r²SCAN gives rhombohedral Zr₃ON (R-3, No. 148) an unscreened Drude plasma energy of 2.97 eV, a minimum Drude plasma frequency over polarization directions of 2.61 eV, an energy of the lowest-lying plasmon of 14.30 eV, an αs (opaque sample) of 49 %, a T_vis of a 10 nm film of 32 % and a hyperbolic bandwidth of 0.00 eV.

r²SCAN gives Nb2BSb (P63/mmc) an unscreened Drude plasma energy of 3.51 eV, a minimum Drude plasma frequency over polarization directions of 2.76 eV, an energy of the lowest-lying plasmon of 19.59 eV, an αs (opaque sample) of 45 %, a T_vis of a 10 nm film of 26 % and a hyperbolic bandwidth of 0.00 eV.

r²SCAN predicts that Fe₂AlB₂ MAB phase has an unscreened Drude plasma energy of 3.51 eV, a minimum Drude plasma frequency over polarization directions of 2.56 eV, an energy of the lowest-lying plasmon of 23.63 eV, an αs (opaque sample) of 54 %, a T_vis of a 10 nm film of 26 % and a hyperbolic bandwidth of 0.00 eV.

r²SCAN gives hexagonal Dy-Pd-Zn compound DyPdZn (P-62m, No. 189) an unscreened Drude plasma energy of 3.87 eV, a minimum Drude plasma frequency over polarization directions of 3.30 eV, an energy of the lowest-lying plasmon of 12.82 eV, a plasmonic quality factor −ε1/ε2 at 633 nm of 0.57, an αs (opaque sample) of 36 % and a T_vis of a 10 nm film of 36 %.

r²SCAN gives hexagonal ScMoC₂ (scandium molybdenum carbide) (P6₃/mmc, No. 194) an unscreened Drude plasma energy of 4.36 eV, a minimum Drude plasma frequency over polarization directions of 3.05 eV, an energy of the lowest-lying plasmon of 16.01 eV, an αs (opaque sample) of 52 %, a T_vis of a 10 nm film of 28 % and a hyperbolic bandwidth of 0.00 eV.

r²SCAN predicts that cubic Ba₂LuIrO₆ (barium lutetium iridium oxide) (Fm-3m, No. 225) has an unscreened Drude plasma energy of 1.89 eV, an energy of the lowest-lying plasmon of 0.95 eV, a transparency window width above the plasmon energy of 1.13 eV, an αs (opaque sample) of 78 %, a T_vis of a 10 nm film of 75 % and a mean ε2 over 800–2500 nm (interband only, no Drude term) of 0.25.

r²SCAN predicts that hexagonal Ba-Zn-Ga compound Ba₂Zn₆Ga₃ (P-62m, No. 189) has an unscreened Drude plasma energy of 3.60 eV, a minimum Drude plasma frequency over polarization directions of 2.55 eV, an energy of the lowest-lying plasmon of 10.88 eV, a plasmonic quality factor −ε1/ε2 at 633 nm of 0.17, an αs (opaque sample) of 38 % and a T_vis of a 10 nm film of 25 %.

r²SCAN gives UHfN2 (R-3m) an unscreened Drude plasma energy of 4.32 eV, a minimum Drude plasma frequency over polarization directions of 4.05 eV, an energy of the lowest-lying plasmon of 14.99 eV, a plasmonic quality factor −ε1/ε2 at 633 nm of 0.39, an αs (opaque sample) of 44 % and a T_vis of a 10 nm film of 44 %.

r2SCAN+rVV10 predicts that tetragonal LaBiS (lanthanum bismuth sulfide) (I4/mmm, No. 139) has an unscreened Drude plasma energy of 4.92 eV, a minimum Drude plasma frequency over polarization directions of 0.80 eV, an energy of the lowest-lying plasmon of 11.82 eV, an αs (opaque sample) of 45 % and a hyperbolic bandwidth of 1.54 eV.

r²SCAN gives monoclinic Zr-Fe compound Zr₃Fe (C2/m, No. 12) an unscreened Drude plasma energy of 2.43 eV, a minimum Drude plasma frequency over polarization directions of 1.57 eV, an energy of the lowest-lying plasmon of 16.53 eV, a plasmonic quality factor −ε1/ε2 at 633 nm of 0.05, an αs (opaque sample) of 39 % and a T_vis of a 10 nm film of 19 %.

r2SCAN+U predicts that Tl2CdMoF6 (Fm-3m) has an unscreened Drude plasma energy of 2.40 eV, an energy of the lowest-lying plasmon of 0.72 eV, an interband transition threshold of 0.75 eV, a transparency window width above the plasmon energy of 0.03 eV, a plasmonic quality factor −ε1/ε2 at 633 nm of 0.10 and an αs (opaque sample) of 74 %.

r²SCAN gives cubic Mn-Co-Pt-Zn compound MnCoPtZn (F-43m, No. 216) an unscreened Drude plasma energy of 4.20 eV, an energy of the lowest-lying plasmon of 14.16 eV, an αs (opaque sample) of 41 %, a T_vis of a 10 nm film of 21 % and a mean ε2 over 800–2500 nm (interband only, no Drude term) of 31.